First-principles data

According to r2SCAN + SOC, CB electrons in RbAlF4 (P4/mbm) has a Seebeck coefficient at 900 K (doping 1e+18 per cm³) of -547 μV/K, a Seebeck coefficient at 900 K (doping 1e+19 per cm³) of -350 μV/K and a Seebeck coefficient at 900 K (doping 1e+20 per cm³) of -166 μV/K.

According to r2SCAN + SOC, CB electrons in tetragonal HfH2 (remark: The undoped crystal's own electrons and holes change the coefficient by 10 μV/K or more up to 10²¹ per cm³ at 300 K, up to 10²¹ at 600 K and up to 10²¹ at 900 K, and the second set's often at heavier doping and lower temperature too. Those values hang on the overlap, and on giving electrons and holes the same relaxation time. r2SCAN can close a real gap. HSE06 gives these bands no gap) has a Seebeck coefficient at 900 K (doping 1e+18 per cm³) of -17 μV/K, a Seebeck coefficient at 900 K (doping 1e+19 per cm³) of -17 μV/K, a Seebeck coefficient at 900 K (doping 1e+20 per cm³) of -18 μV/K and a Seebeck coefficient at 900 K (doping 1e+21 per cm³) of -22 μV/K.

At the r2SCAN + SOC level, positive charge carriers (holes) in N2O4 (P-1) shows a Seebeck coefficient at 900 K (doping 1e+18 per cm³) of 805 μV/K, a Seebeck coefficient at 900 K (doping 1e+19 per cm³) of 607 μV/K, a Seebeck coefficient at 900 K (doping 1e+20 per cm³) of 408 μV/K and a Seebeck coefficient at 900 K (doping 1e+21 per cm³) of 212 μV/K.

According to r2SCAN + SOC, CB electrons in In2GaAlTe4 (C2) (remark: The undoped crystal's own electrons and holes change the coefficient by 10 μV/K or more up to 10¹⁹ per cm³ at 600 K and up to 10¹⁹ at 900 K, and the second set's often at heavier doping and lower temperature too. Those values hang on the gap, and on giving electrons and holes the same relaxation time. r2SCAN usually makes a gap too narrow. HSE06 gives these bands a gap of 0.70 eV) has a Seebeck coefficient at 900 K (doping 1e+18 per cm³) of -185 μV/K, a Seebeck coefficient at 900 K (doping 1e+19 per cm³) of -273 μV/K, a Seebeck coefficient at 900 K (doping 1e+20 per cm³) of -302 μV/K and a Seebeck coefficient at 900 K (doping 1e+21 per cm³) of -115 μV/K.

According to HSE06 + SOC, positive charge carriers (holes) in Ba3Se2S (Immm) has a Seebeck coefficient at 900 K (doping 1e+18 per cm³) of 742 μV/K, a Seebeck coefficient at 900 K (doping 1e+19 per cm³) of 544 μV/K, a Seebeck coefficient at 900 K (doping 1e+20 per cm³) of 348 μV/K and a Seebeck coefficient at 900 K (doping 1e+21 per cm³) of 169 μV/K.

At the r2SCAN + SOC level, holes in Zn2Sn2As3P (C2) (remark: The undoped crystal's own electrons and holes change the coefficient by 10 μV/K or more up to 10¹⁸ per cm³ at 600 K and up to 10¹⁹ at 900 K, and the second set's often at heavier doping and lower temperature too. Those values hang on the gap, and on giving electrons and holes the same relaxation time. r2SCAN usually makes a gap too narrow. HSE06 gives these bands a gap of 0.95 eV) shows a Seebeck coefficient at 900 K (doping 1e+18 per cm³) of 148 μV/K, a Seebeck coefficient at 900 K (doping 1e+19 per cm³) of 425 μV/K, a Seebeck coefficient at 900 K (doping 1e+20 per cm³) of 251 μV/K and a Seebeck coefficient at 900 K (doping 1e+21 per cm³) of 107 μV/K.

At the r2SCAN + SOC level, positive charge carriers (holes) in CsSb(PO4)2 (P-3) shows a Seebeck coefficient at 900 K (doping 1e+18 per cm³) of 844 μV/K, a Seebeck coefficient at 900 K (doping 1e+19 per cm³) of 646 μV/K, a Seebeck coefficient at 900 K (doping 1e+20 per cm³) of 447 μV/K and a Seebeck coefficient at 900 K (doping 1e+21 per cm³) of 249 μV/K.

According to HSE06 + SOC, holes in Ag2HgSiSeS3 (Cm) has a Seebeck coefficient at 900 K (doping 1e+18 per cm³) of 709 μV/K, a Seebeck coefficient at 900 K (doping 1e+19 per cm³) of 512 μV/K, a Seebeck coefficient at 900 K (doping 1e+20 per cm³) of 316 μV/K and a Seebeck coefficient at 900 K (doping 1e+21 per cm³) of 138 μV/K.

At the r2SCAN + SOC level, electrons in RhSi (P21/c) (remark: The undoped crystal's own electrons and holes change the coefficient by 10 μV/K or more up to 10²¹ per cm³ at 300 K, up to 10²¹ at 600 K and up to 10²¹ at 900 K, and the second set's often at heavier doping and lower temperature too. Those values hang on the overlap, and on giving electrons and holes the same relaxation time. HSE06 gives these bands no gap) shows a Seebeck coefficient at 900 K (doping 1e+18 per cm³) of -20 μV/K, a Seebeck coefficient at 900 K (doping 1e+19 per cm³) of -21 μV/K, a Seebeck coefficient at 900 K (doping 1e+20 per cm³) of -26 μV/K and a Seebeck coefficient at 900 K (doping 1e+21 per cm³) of -61 μV/K.

According to HSE06 + SOC, holes in K2BaCr2O8 (R-3m) has a Seebeck coefficient at 900 K (doping 1e+18 per cm³) of 831 μV/K, a Seebeck coefficient at 900 K (doping 1e+19 per cm³) of 632 μV/K, a Seebeck coefficient at 900 K (doping 1e+20 per cm³) of 435 μV/K and a Seebeck coefficient at 900 K (doping 1e+21 per cm³) of 243 μV/K.

At the HSE06 + SOC level, CB electrons in KBe2(BO3)F2 (R32) shows a Seebeck coefficient at 900 K (doping 1e+18 per cm³) of -567 μV/K, a Seebeck coefficient at 900 K (doping 1e+19 per cm³) of -370 μV/K and a Seebeck coefficient at 900 K (doping 1e+20 per cm³) of -183 μV/K.

According to HSE06 + SOC, CB electrons in Sb2F7 (P21/m) has a Seebeck coefficient at 900 K (doping 1e+18 per cm³) of -748 μV/K, a Seebeck coefficient at 900 K (doping 1e+19 per cm³) of -549 μV/K, a Seebeck coefficient at 900 K (doping 1e+20 per cm³) of -351 μV/K and a Seebeck coefficient at 900 K (doping 1e+21 per cm³) of -149 μV/K.

According to HSE06 + SOC, electrons in KAlMo2O8 (P-3m1) (remark: The electrons are so heavy that they may hop rather than move in bands, which the calculation assumes) has a Seebeck coefficient at 900 K (doping 1e+18 per cm³) of -864 μV/K, a Seebeck coefficient at 900 K (doping 1e+19 per cm³) of -666 μV/K, a Seebeck coefficient at 900 K (doping 1e+20 per cm³) of -467 μV/K and a Seebeck coefficient at 900 K (doping 1e+21 per cm³) of -267 μV/K.

At the HSE06 + SOC level, positive charge carriers (holes) in CaMgGe (Pnma) shows a Seebeck coefficient at 900 K (doping 1e+18 per cm³) of -20 μV/K, a Seebeck coefficient at 900 K (doping 1e+19 per cm³) of 62 μV/K, a Seebeck coefficient at 900 K (doping 1e+20 per cm³) of 182 μV/K and a Seebeck coefficient at 900 K (doping 1e+21 per cm³) of 94 μV/K.

At the HSE06 + SOC level, CB electrons in Mg6Bi2PN (Fm-3m) shows a Seebeck coefficient at 900 K (doping 1e+18 per cm³) of -347 μV/K, a Seebeck coefficient at 900 K (doping 1e+19 per cm³) of -369 μV/K and a Seebeck coefficient at 900 K (doping 1e+20 per cm³) of -196 μV/K.

At the r2SCAN + SOC level, CB electrons in Ba2As6O11 (P1) shows a Seebeck coefficient at 900 K (doping 1e+18 per cm³) of -758 μV/K, a Seebeck coefficient at 900 K (doping 1e+19 per cm³) of -559 μV/K, a Seebeck coefficient at 900 K (doping 1e+20 per cm³) of -360 μV/K and a Seebeck coefficient at 900 K (doping 1e+21 per cm³) of -157 μV/K.

At the HSE06 + SOC level, CB electrons in SrCl2·2H2O (C2/c) shows a Seebeck coefficient at 900 K (doping 1e+18 per cm³) of -518 μV/K, a Seebeck coefficient at 900 K (doping 1e+19 per cm³) of -322 μV/K and a Seebeck coefficient at 900 K (doping 1e+20 per cm³) of -143 μV/K.

According to HSE06 + SOC, CB electrons in CaPd(BO3)2 (R-3) has a Seebeck coefficient at 900 K (doping 1e+18 per cm³) of -844 μV/K, a Seebeck coefficient at 900 K (doping 1e+19 per cm³) of -646 μV/K, a Seebeck coefficient at 900 K (doping 1e+20 per cm³) of -447 μV/K and a Seebeck coefficient at 900 K (doping 1e+21 per cm³) of -248 μV/K.

At the r2SCAN + SOC level, electrons in Zr2Al4C5 (R-3m) (remark: The undoped crystal's own electrons and holes change the coefficient by 10 μV/K or more up to 10²¹ per cm³ at 300 K, up to 10²¹ at 600 K and up to 10²¹ at 900 K, and the second set's often at heavier doping and lower temperature too. Those values hang on the overlap, and on giving electrons and holes the same relaxation time. r2SCAN can close a real gap. HSE06 gives these bands no gap) shows a Seebeck coefficient at 900 K (doping 1e+18 per cm³) of -7 μV/K, a Seebeck coefficient at 900 K (doping 1e+19 per cm³) of -7 μV/K, a Seebeck coefficient at 900 K (doping 1e+20 per cm³) of -7 μV/K and a Seebeck coefficient at 900 K (doping 1e+21 per cm³) of -11 μV/K.

At the HSE06 + SOC level, electrons in Hg2CdTe2S (Cmc21) shows a Seebeck coefficient at 900 K (doping 1e+18 per cm³) of -238 μV/K and a Seebeck coefficient at 900 K (doping 1e+19 per cm³) of -127 μV/K.

According to HSE06 + SOC, positive charge carriers (holes) in NaLi5Sn4 (R3m) has a Seebeck coefficient at 900 K (doping 1e+18 per cm³) of -21 μV/K, a Seebeck coefficient at 900 K (doping 1e+19 per cm³) of -21 μV/K, a Seebeck coefficient at 900 K (doping 1e+20 per cm³) of -21 μV/K and a Seebeck coefficient at 900 K (doping 1e+21 per cm³) of -16 μV/K.

At the r2SCAN + SOC level, electrons in ThRhSb (F-43m) (remark: The undoped crystal's own electrons and holes change the coefficient by 10 μV/K or more up to 10¹⁹ per cm³ at 900 K, and the second set's often at heavier doping and lower temperature too. Those values hang on the gap, and on giving electrons and holes the same relaxation time. HSE06 gives these bands a gap of 1.15 eV) shows a Seebeck coefficient at 900 K (doping 1e+18 per cm³) of -290 μV/K, a Seebeck coefficient at 900 K (doping 1e+19 per cm³) of -495 μV/K, a Seebeck coefficient at 900 K (doping 1e+20 per cm³) of -317 μV/K and a Seebeck coefficient at 900 K (doping 1e+21 per cm³) of -146 μV/K.

According to r2SCAN + SOC, positive charge carriers (holes) in tetragonal BaC2 has a Seebeck coefficient at 900 K (doping 1e+18 per cm³) of 871 μV/K, a Seebeck coefficient at 900 K (doping 1e+19 per cm³) of 673 μV/K, a Seebeck coefficient at 900 K (doping 1e+20 per cm³) of 474 μV/K and a Seebeck coefficient at 900 K (doping 1e+21 per cm³) of 273 μV/K.

At the HSE06 + SOC level, CB electrons in C16H16CdN6O8 (P-1) (remark: The electrons are so heavy that they may hop rather than move in bands, which the calculation assumes) shows a Seebeck coefficient at 900 K (doping 1e+18 per cm³) of -759 μV/K, a Seebeck coefficient at 900 K (doping 1e+19 per cm³) of -560 μV/K, a Seebeck coefficient at 900 K (doping 1e+20 per cm³) of -361 μV/K and a Seebeck coefficient at 900 K (doping 1e+21 per cm³) of -153 μV/K.

According to HSE06 + SOC, positive charge carriers (holes) in CuNiSbS3 (P212121) has a Seebeck coefficient at 900 K (doping 1e+18 per cm³) of 732 μV/K, a Seebeck coefficient at 900 K (doping 1e+19 per cm³) of 541 μV/K, a Seebeck coefficient at 900 K (doping 1e+20 per cm³) of 345 μV/K and a Seebeck coefficient at 900 K (doping 1e+21 per cm³) of 160 μV/K.

At the HSE06 + SOC level, CB electrons in Zn2SnS4 (I-42m) shows a Seebeck coefficient at 900 K (doping 1e+18 per cm³) of -488 μV/K, a Seebeck coefficient at 900 K (doping 1e+19 per cm³) of -294 μV/K and a Seebeck coefficient at 900 K (doping 1e+20 per cm³) of -135 μV/K.

According to r2SCAN + SOC, positive charge carriers (holes) in CdAl4P4Se (R3m) has a Seebeck coefficient at 900 K (doping 1e+18 per cm³) of 643 μV/K, a Seebeck coefficient at 900 K (doping 1e+19 per cm³) of 446 μV/K, a Seebeck coefficient at 900 K (doping 1e+20 per cm³) of 260 μV/K and a Seebeck coefficient at 900 K (doping 1e+21 per cm³) of 131 μV/K.

At the HSE06 + SOC level, positive charge carriers (holes) in K2S3 (Cmc21) shows a Seebeck coefficient at 900 K (doping 1e+18 per cm³) of 782 μV/K, a Seebeck coefficient at 900 K (doping 1e+19 per cm³) of 584 μV/K, a Seebeck coefficient at 900 K (doping 1e+20 per cm³) of 386 μV/K and a Seebeck coefficient at 900 K (doping 1e+21 per cm³) of 186 μV/K.

According to r2SCAN + SOC, electrons in SiO2 (P21/c) has a Seebeck coefficient at 900 K (doping 1e+18 per cm³) of -556 μV/K, a Seebeck coefficient at 900 K (doping 1e+19 per cm³) of -359 μV/K and a Seebeck coefficient at 900 K (doping 1e+20 per cm³) of -174 μV/K.

At the HSE06 level, holes in CaTi5O11 (Pnma) (remark: The holes are so heavy that they may hop rather than move in bands, which the calculation assumes) shows a Seebeck coefficient at 900 K (doping 1e+18 per cm³) of 815 μV/K, a Seebeck coefficient at 900 K (doping 1e+19 per cm³) of 617 μV/K, a Seebeck coefficient at 900 K (doping 1e+20 per cm³) of 418 μV/K and a Seebeck coefficient at 900 K (doping 1e+21 per cm³) of 218 μV/K.

According to HSE06 + SOC, CB electrons in Ba3Ga2Sb4 (C2/m) has a Seebeck coefficient at 900 K (doping 1e+21 per cm³) of -26 μV/K.

According to HSE06 + SOC, CB electrons in ScNb3(PO4)6 (R3) (remark: The electrons are so heavy that they may hop rather than move in bands, which the calculation assumes) has a Seebeck coefficient at 900 K (doping 1e+18 per cm³) of -795 μV/K, a Seebeck coefficient at 900 K (doping 1e+19 per cm³) of -597 μV/K, a Seebeck coefficient at 900 K (doping 1e+20 per cm³) of -398 μV/K and a Seebeck coefficient at 900 K (doping 1e+21 per cm³) of -197 μV/K.